Ca2Co (space group C2/m) / r2SCAN+rVV10 / interlayer distance in the bulk crystal: 7.48 angstrom / minimum interatomic separation between neighbouring layers: 3.95 angstrom
Nb$_3$SeBr$_6$Cl (space group P3m1) / r2SCAN+rVV10 / interlayer distance in the bulk crystal: 6.44 angstrom / minimum interatomic separation between neighbouring layers: 3.56 angstrom